Computed values

r2SCAN meta-GGA gives AlBAs2 (R3m, rhombohedral) a cell volume V (hexagonal axes) of 219.5 Å³ and a number of formula units Z of 3. optPBE-vdW predicts that Ta2SnTe3S3 (Cm) has a unit cell volume of 475.1 Å³, a number of formula units Z of 2 and a volume per atom of 26.39 Å³. DFT (PBEsol) gives NbWMo2 (Cmmm, orthorhombic) a volume of the conventional unit cell of 126.9 Å³ and a number of atoms in the cell of 8. PBEsol+SOC gives B2 HfRu a volume of the conventional unit cell (2 atoms) of 32.83 Å³. r2SCAN meta-GGA predicts that Ca8CuAg2 (Cm, monoclinic) has a cell volume of 739.6 Å³ and a number of atoms in the cell of 22. r2SCAN meta-GGA predicts that Ba2SrNa (Cmmm, orthorhombic) has a volume of the conventional unit cell of 462.7 Å³ and a number of formula units Z of 2. DFT-LDA gives Hg2Zn4S5Se (R3m, rhombohedral) a unit cell volume (hexagonal axes) of 759.5 Å³, a number of atoms in the cell of 36 and a volume per atom of 21.10 Å³. DFT (PBEsol) predicts that Hg4SrZn3O8 (R-3m) has a volume of the conventional unit cell (hexagonal axes, 48 atoms) of 706.0 Å³ and a volume per atom of 14.71 Å³. MACE-MPA-0 (machine-learned potential) predicts that Fe6AlGe2 (P-62m) has a conventional cell volume of 112.7 Å³ and a number of atoms in the cell of 9. r2SCAN+U gives ZnMnO2 (I-42d, tetragonal) a unit cell volume (Z = 4) of 200.2 Å³ and a volume per atom of 12.51 Å³. PET-MAD-S 1.6 (machine-learned potential) gives ordered GaP0.5As0.5 (P3m1, trigonal) a cell volume of 86.02 Å³ and a number of atoms in the cell of 4. MACE-MPA-0 (machine-learned potential) gives Mg3Ag2In (P4/mmm, tetragonal) a unit cell volume (6 atoms) of 120.2 Å³. DFT (PBEsol) gives W2MoS9 (Cmmm, orthorhombic) a unit cell volume of 654.7 Å³ and a number of formula units Z of 2. TM gives Mg2Ni3Si (R-3m) a unit-cell volume (hexagonal axes) of 230.6 Å³, a number of atoms in the cell of 18 and a volume per atom of 12.81 Å³. DFT-LDA gives magnesium germanium nitride (MgGeN2) (P-6m2, hexagonal) a unit cell volume of 56.71 Å³ and a number of atoms in the cell of 4. r2SCAN meta-GGA predicts that ZnMnSi (P4/nmm, tetragonal) (remark: not the ground state) has a volume of the unit cell of 82.44 Å³, a number of atoms in the cell of 6 and a volume per atom of 13.74 Å³. DFT (PBE) predicts that ordered AlP0.5As0.5 (P3m1, trigonal) has a unit cell volume (12 atoms) of 266.0 Å³. optPBE-vdW predicts that Cu2PdZn3 (P4/mmm, tetragonal) has a volume of the conventional unit cell of 82.60 Å³, a number of atoms in the cell of 6 and a volume per atom of 13.77 Å³. Stillinger-Weber (force field) predicts that Hg2STe (P3m1, trigonal) has a unit-cell volume of 116.0 Å³ and a number of formula units Z of 1. r2SCAN meta-GGA gives Ta24W7Co (Fmmm, orthorhombic) a volume of the conventional unit cell of 2213 Å³, a number of formula units Z of 4 and a volume per atom of 17.29 Å³. r2SCAN meta-GGA gives WCo2Cu (I4/mmm, tetragonal) a cell volume V (8 atoms) of 93.48 Å³. r2SCAN meta-GGA gives La2ZnO4 (Cmce, orthorhombic) a conventional cell volume of 392.8 Å³, a number of formula units Z of 4 and a volume per atom of 14.03 Å³. r2SCAN meta-GGA predicts that Hf3NbO8 (P2/m, monoclinic) has a unit cell volume (Z = 1) of 147.4 Å³ and a volume per atom of 12.29 Å³. r2SCAN meta-GGA gives LaYScAlO6 (P42, tetragonal) a unit cell volume of 468.8 Å³, a number of formula units Z of 4 and a volume per atom of 11.72 Å³. PET-OMat-S (machine-learned potential) predicts that TiNiSi2 (P4/nmm, tetragonal) has a volume of the conventional unit cell (Z = 2) of 106.9 Å³. DFT (PBEsol) predicts that bcc Sn (Im-3m) has a volume of the conventional unit cell of 52.30 Å³ and a number of atoms in the cell of 2. rVV10 predicts that Nb3VSe10 (Pm, monoclinic) has a unit cell volume of 370.6 Å³, a number of formula units Z of 1 and a volume per atom of 26.47 Å³. HSE06 hybrid DFT gives FeCo3Ni2Zn2N2 (Fmmm) a volume of the conventional unit cell of 438.5 Å³ and a number of atoms in the cell of 40. DFT (PBEsol) predicts that MgCdO2 (P3m1, trigonal) has a volume of the conventional unit cell of 56.11 Å³ and a number of formula units Z of 1. r2SCAN+rVV10 gives BiAl2Te4 (P4/nnc, tetragonal) a unit cell volume (Z = 4) of 934.4 Å³. r2SCAN meta-GGA gives Sr2OsO5 (C2/c, monoclinic) a cell volume V of 461.1 Å³ and a number of atoms in the cell of 32. r2SCAN+D3(BJ)-ATM gives TaWMo2P4 (Pmm2, orthorhombic) a volume of the conventional unit cell of 117.1 Å³ and a number of formula units Z of 1.